Computed values

1. T-yttrium tantalate, Y-on-Ta antisite defect (YTa): DFT-HSE06 (remark: further charges may be stable) (2-/0) thermodynamic transition level above the valence band edge 1.31 eV, (2-/0) thermodynamic transition level below the conduction band edge 4.75 eV